Compound  Symmetry  Case  Functional  Remark  Result
In2O(PO4)  P-1, triclinic  Cl replacing O (ClO), 2i, frac. coords. 0.26 0.99 0.04, growth conditions minimizing the defect's E_form  r2SCAN with HSE06 band edges  further charges may be stable  formation energy at the VBM for charge state +1 -0.73 eV
Na3Sr3Sb2P  P-62m, hexagonal  121Sb Mössbauer effect  r2SCAN+rVV10  -  Sb Mössbauer shift δ (w.r.t. InSb) 1.53 mm/s; signed quadrupole coupling constant (QCC) of Sb 1.34 mm/s; V_zz at the Sb nucleus -3.07 ×10²¹ V/m²; quadrupole asymmetry parameter for antimony 0.00
BiP3O9  P21/c, monoclinic  hole carriers  HSE06 + SOC  -  thermoelectric power (TEP) at 600 K with doping of 1e+18 per cubic centimetre 667 μV K⁻¹; thermoelectric power (TEP) at 600 K with doping of 1e+19 per cubic centimetre 469 μV K⁻¹; thermoelectric power (TEP) at 600 K with doping of 1e+20 per cubic centimetre 273 μV K⁻¹; thermoelectric power (TEP) at 600 K with doping of 1e+21 per cubic centimetre 95 μV K⁻¹
MgAs2O6  P-31m, trigonal  -0.8% uniaxial strain parallel to [11-20]  DD-r2SCANH  -  calculated bandgap 7.2 eV
AgIn5S8  F-43m  Ag vacancy, in the growth that favours it most  r2SCAN with HSE06 band edges  -  defect formation energy at mid-gap 0.94 eV
K3CrBrF6  Pbam  -  r2SCAN+U  -  formation energy relative to the convex hull 91 meV per atom; density 2.92 g/cc
Ti4CN  P21/c  -  r2SCAN  -  unscreened intraband plasma energy 3.49 eV; lowest of the three principal unscreened plasma energies 3.31 eV; lowest plasmon frequency 15.32 eV; absorptance averaged over the solar spectrum in the opaque limit 50 %; visible light transmission (VLT) through a 10 nm film 27 %; energy width ΔE of the hyperbolic window 0.00 eV
chalcopyrite CuGaTe2  -  -  r2SCAN  -  r2SCAN Boltzmann-transport lattice thermal conductivity κ_l along the best-conducting direction at 300 K 11.86 W/m-K
La2Zn3Si  Fmmm, orthorhombic  -  r2SCAN  -  elastic constant C11 76.9 GPa; elastic constant C12 50.7 GPa; elastic constant C13 49.1 GPa; elastic constant C22 143 GPa; elastic constant C23 33.9 GPa; elastic constant C33 145 GPa
LiAgTcBr6  P-31c  -  r2SCAN+rVV10  -  ΔE to next VB (same spin) 0.04 eV
La2Zn2SbAsO2  P4mm, tetragonal  T = 300 K  r2SCAN  -  median group velocity of heat-carrying phonons along the direction of lowest thermal conductivity 1.6 km s⁻¹; median τ_ph (heat carriers, lowest-κ direction) 31 ps
CsSc(SeO3)2  Pnma  -  r2SCAN0  -  formation energy -1.9 eV atom⁻¹